First-principles data

lead(II) oxide (100) [Pbcm] deposited on silica(101) [P41212] by r2SCAN+rVV10 with HSE06 band edges -> band offset VBM(film) − VBM(substrate) 3.37 eV, band offset CBM(film) − CBM(substrate) -1.29 eV
Al2GeSe [I-42d, no. 122], Se_i by r2SCAN with HSE06 band edges (remark: further charges may be stable) -> zero-phonon line (ZPL) for hole capture at q = -2 1.46 eV, lattice reorganization energy λ (h⁺ capture, initial q = -2) 0.37 eV, emission peak energy for radiative hole capture in charge state -2 1.09 eV, emission FWHM at room temperature for hole capture in charge state -2 0.34 eV
C6H12O [Pc, no. 7] by r2SCAN+rVV10 -> ΔE(VB1–VB2) 0.00 eV
Au3AgZn4 [R-3m, no. 166] by HSE06 hybrid DFT -> density of electronic states g(E) within roughly 0.2 eV on either side of the Fermi level 0.216 states/eV per atom
Zr3Zn4Ga2 [C2/m, no. 12] by r2SCAN meta-GGA -> imaginary part of the interband dielectric function at 3 eV 13, imaginary part of the interband dielectric function at 5 eV 12
rock-salt PbPo, (110)-oriented surface, 7.0 Å thin film by LDA+SOC (remark: doubtful: it includes the strain energy of another functional's geometry) -> specific surface energy 0.45 J/m2
NaLiPbCl4 [Imma, no. 74] by r2SCAN+rVV10 -> average volume per atom 25.6 Å³ per atom
RbPrS2 [R-3m, no. 166], p-type transport by r2SCAN+SOC -> max. power factor/τ (T = 300 K) 7.2 ×10¹⁰ W/(m K² s), max. power factor/τ (T = 600 K) 27 ×10¹⁰ W/(m K² s), max. power factor/τ (T = 900 K) 46 ×10¹⁰ W/(m K² s)
AgAlTe2 [I-42d, no. 122] by r2SCAN meta-GGA -> calculated min. direct gap 1.65 eV [expt.: band gap = 2.27 eV (chalcopyrite, 300 K)]
Ba2MnSnO6 [Fm-3m] by r2SCAN+U shifted to the HSE06 gap -> absorption coefficient at 589 nm from direct transitions 0.11 per μm, ideal solar conversion efficiency of a 0.5 micron thick PV cell without phonon-assisted absorption 9.2 %
monoclinic TaTe2 [C2/m, no. 12] by r2SCAN+rVV10 -> enthalpy of formation -0.43 eV per atom
SrNiAgZn2 [Cmcm, no. 63] by DFT (PBEsol) (remark: without LO-TO splitting) -> highest phonon wavenumber at q = 0 (without LO–TO splitting) 225 cm-1
Sr3PdBi2 [Pnma, no. 62] by r2SCAN+rVV10 -> Pd–Bi nearest-neighbor distance 2.86 Å, Sr–Pd nearest-neighbor distance 3.19 Å
LaCuOSe [P4/nmm, no. 129] by r2SCAN+SOC -> intrinsic Seebeck coefficient at 900 K -361 uV/K
Zr3MnNi8 [R3m, no. 160] by r2SCAN meta-GGA -> μ_0M_s 0.37 T, P(EF) 5 %
Al2H2FBr3 [P3m1] by DFT-LDA (remark: doubtful: it includes the strain energy of another functional's geometry) -> enthalpy of formation -1.03 eV per atom
K3AlTe3 [P21/c, no. 14] by r2SCAN+rVV10 -> hole mass 10° off the c-axis 1.2 m_e, hole effective mass along b 1.7 m_e, hole effective mass at 10° from the normal to the bc plane 6.4 m_e
ordered In0.2Al0.8P0.6As0.4 [Imm2, no. 44] by SevenNet-l3i5 (machine-learned potential) -> lowest Γ-point phonon frequency excluding acoustic modes (imaginary reported as negative) 67.25 cm-1
NaAlS2 [C2/c] by r2SCAN meta-GGA -> lowest Γ-point phonon frequency excluding acoustic modes (imaginary reported as negative) 91.57 cm-1
Nb2IrPt5 [I4/mmm, no. 139], under uniaxial strain of -3% in the [100] direction by DFT (PBEsol) -> lowest Γ-point phonon frequency excluding acoustic modes (imaginary reported as negative) 67.90 cm-1
HfSn2 [Cmcm, no. 63], +4.5% [001]/[010] shear strain by DFT-LDA -> density of electronic states g(E) within roughly 0.2 eV on either side of the Fermi level 0.390 states/eV per atom
C4H11NO2S [Pmn21, no. 31] by r2SCAN+rVV10 -> average electron effective mass 1.00 m_e
Co2RhNi3Mg6 [Immm] by BLYP -> average volume per atom 14.6 Å³ per atom
Ca6Sn2O [Fm-3m, no. 225] by r2SCAN meta-GGA -> mean net atomic charge of Ca from Bader analysis 1.29 e, mean net atomic charge of Sn from Bader analysis -2.59 e, mean net atomic charge of O from Bader analysis -1.57 e